[r2SCAN+rVV10] NaSbO2(OH)2 in P21212, #18: energy of formation = -1.5 eV/atom
[r2SCAN meta-GGA] LiGeAsTe in Pca21, #29: density = 4.43 g/cm³, cohesive energy = 3.08 eV/atom
[DFT (PBE)] ScNi2Al in Fm-3m, wavelength: 800, thickness: 10: least plasma energy over polarisations = 5.28 eV, reflectance at 800 nm = 62 %, plasmonic quality −ε1/ε2 at 800 nm = 0.86, lightness L* = 72, redness a* = 0.00, yellowness b* = 0.00
[HSE06@PBE] In6Ga2Se5S3 in Pm, #6, under biaxial strain of -0.8% in the (001) plane: calculated band gap = 1.4 eV
[rev-vdW-DF2] CoNiBr4 in P2/m, #10, isolated sheet, 1L: largest spin moment on one atom = 2.415 μB
[r2SCAN meta-GGA] HfTaN2 in P-6m2, #187, same cell size and shape as HfMoN2: calculated band gap = 0.0 eV
[VASP (PBEsol)] CuGaSe2, doped with 10^16.5 cm⁻³ Mg, grown at 925 °C with anion share 1 and copper share 1: acceptor level = 0.0408 eV
[r2SCAN meta-GGA] ilmenite sodium bismuthate(V) in R-3, #148: bulk modulus = 68 GPa